DFT results

crystal  theory  result
ZnAl2Se4(100)/CaNb2O6(100) heterojunction  r2SCAN+rVV10 with HSE06 band edges  valence-band edge of ZnAl2Se4 above that of CaNb2O6 -2.00 eV; conduction-band edge of ZnAl2Se4 above that of CaNb2O6 -4.05 eV
tetragonal GeO2(100)/monoclinic Al2O3(100) heterojunction  r2SCAN+rVV10 with HSE06 band edges  valence-band edge of GeO2 above that of Al2O3 -0.85 eV; conduction-band edge of GeO2 above that of Al2O3 -3.74 eV
SrTiO3(100)/AlAs(100) heterojunction, fit 2  r2SCAN+rVV10 with HSE06 band edges  valence-band edge of SrTiO3 above that of AlAs -2.86 eV; conduction-band edge of SrTiO3 above that of AlAs -1.50 eV
Pm-3m KZnF3(100) on F-43m GaAs(100), fit 2  r2SCAN+rVV10 with HSE06 band edges  valence-band edge of KZnF3 above that of GaAs -3.33 eV; conduction-band edge of KZnF3 above that of GaAs 1.74 eV